HSE06 run on Be1 P2 Si1 (P-4m2) finished: calculated least direct gap = 1.71 eV
HSE06 run on MgAlCrS4 (Imma) finished: calculated least direct gap = 3.03 eV
HSE06 run on As1 Au1 Cs1 Rb1 (Ama2) finished: calculated least direct gap = 1.60 eV, calculated band gap with spin-orbit coupling = 1.53 eV, calculated least direct gap with spin-orbit coupling = 1.53 eV
r2SCAN+rVV10 run on C11H8Cl2N2OS (P-1) finished: calculated least direct gap = 3.58 eV